r2SCAN with dielectric-dependent hybrid r2SCAN band edges gives amorphous SiO2 on top of 4H-SiC(000-1) (remark: a learned potential made the glass; this method missed its lab check) a valence band offset (barrier for holes) of 3.93 eV and an internal photoemission barrier of 5.74 eV. As measured, the interface of SiO2 with SiC (4H) has a valence band offset of 2.9 eV (SiC's edge is the higher, (0001) face, internal photoemission).

r2SCAN with HSE06 band edges gives the amorphous Al2O3–Ti3Tc interface (remark: a learned potential made the glass; doubtful) a hole barrier height of 4.60 eV.